DFT results

* RuMnSrGe2 [#119]: r2SCAN meta-GGA unit cell volume 192.8 Å³, number of formula units Z 2, volume per atom 19.28 Å³
* Cr3Si-type V3Ge: rev-vdW-DF2 unit cell volume 105.9 Å³, number of atoms in the cell 8
* ReMoS2Te2 [#44]: PET-OMAD-S (machine-learned potential) unit cell volume 513.3 Å³, number of atoms in the cell 24, volume per atom 21.39 Å³
* Sn3Co13 [#221]: PET-OMat-S (machine-learned potential) unit cell volume 202.5 Å³, number of atoms in the cell 16, volume per atom 12.66 Å³
* Au4SiP [#166]: PET-OMat-S (machine-learned potential) unit cell volume (hexagonal axes, Z = 3) 337.3 Å³, volume per atom 18.74 Å³
* InBi2Te [R-3m]: r2SCAN+rVV10 unit cell volume (hexagonal axes, Z = 3) 377.0 Å³
* CoFe4B2P [#140]: DFT (PBE) unit cell volume (32 atoms) 299.8 Å³, volume per atom 9.370 Å³
* Ta3IrIn3Bi8SbO28 [#1]: HSE06 hybrid DFT unit cell volume 624.4 Å³, number of formula units Z 1
* Au2K3CsSb2 [#6]: DFT (PBEsol) unit cell volume 278.5 Å³, number of formula units Z 1, volume per atom 34.82 Å³
* CdGa2S4 [I-42m]: r2SCAN+rVV10 unit cell volume (Z = 2) 310.2 Å³, volume per atom 22.16 Å³
* Ti3HfSi3Ge [#6]: r2SCAN meta-GGA unit cell volume (8 atoms) 125.0 Å³
* As2Cl3F3 [#2]: r2SCAN+rVV10 unit cell volume 355.8 Å³, number of formula units Z 2
* TmEr3Li4S8 [#166]: r2SCAN meta-GGA unit cell volume (hexagonal axes) 952.8 Å³, number of atoms in the cell 48
* MgNb5B2 [I4/mcm]: r2SCAN meta-GGA unit cell volume 483.5 Å³, number of atoms in the cell 32
* MoWV2 [#225]: r2SCAN meta-GGA unit cell volume 229.4 Å³, number of atoms in the cell 16, volume per atom 14.34 Å³
* TaHf5 [#189]: SevenNet-0 (machine-learned potential) (remark: doubtful: it relaxed to a cell whose proportions differ from the given one's by over 8%) unit cell volume (6 atoms) 130.5 Å³, volume per atom 21.75 Å³
* Zn5Cu [#38]: r2SCAN meta-GGA unit cell volume (12 atoms) 161.4 Å³
* WMg3N4 [#31]: DFT (PBEsol) unit cell volume (16 atoms) 205.3 Å³
* YbPdAu4 [F-43m]: MACE-MPA-0 (machine-learned potential) unit cell volume 470.1 Å³, number of atoms in the cell 24
* Ba5B3O9F [#62]: optB86b-vdW unit cell volume 1151 Å³, number of atoms in the cell 72, volume per atom 15.98 Å³
* CrZn2O4 [#227]: r2SCAN+U unit cell volume 581.3 Å³, number of atoms in the cell 56, volume per atom 10.38 Å³
* zinc metastannate [#62]: rigid-ion Morse (force field) unit cell volume (Z = 4) 219.6 Å³
* ZnLi4H6 [#9]: r2SCAN meta-GGA unit cell volume (Z = 4) 442.6 Å³
* Sr3Ge2Si2 [Immm]: r2SCAN meta-GGA unit cell volume (14 atoms) 366.5 Å³
* HfThCl8 [I-4m2]: PET-MAD-S 1.6 (machine-learned potential) unit cell volume (Z = 2) 503.4 Å³
* Sn4O2IBrF2 [#53]: MS2 unit cell volume 425.2 Å³, number of formula units Z 2, volume per atom 21.26 Å³
* TiZrHf2S8 [#111]: DFT-LDA unit cell volume (12 atoms) 227.0 Å³, volume per atom 18.92 Å³
* VLiO2 [#194]: r2SCAN meta-GGA unit cell volume 64.40 Å³, number of formula units Z 2
* SnC3 [#115]: SCAN unit cell volume (4 atoms) 41.03 Å³
* Ni2SrSi2 [#139]: r2SCAN meta-GGA unit cell volume (10 atoms) 167.4 Å³, volume per atom 16.74 Å³
* NbCo2Al3 [P4/mmm]: DFT-LDA unit cell volume (6 atoms) 75.63 Å³
* HfScS3 [#188]: r2SCAN meta-GGA unit cell volume 214.4 Å³, number of atoms in the cell 10